First-principles data

Compound; Space group; Case; Method; Remark; Result
monoclinic lanthanum dititanate; -; -; r²SCAN; -; bulk elastic modulus 145 GPa
trigonal VMoW₂Te₈; No. 156; -; r2SCANh; doubtful; calculated E_gap 0.4 eV
C7H3N4I; P21; -; r2SCAN+rVV10; -; ΔH_f 0.3 eV per atom
monoclinic OsNa₅O₆; No. 12; T = 300 K; r²SCAN; -; "third- to second-order force ratio F_3/F_2 in percent at classical thermal displacements 20; percentage contribution of four-phonon processes to the scattering of heat-carrying phonons 19; percentage of lattice thermal conductivity from wave-like tunnelling 11"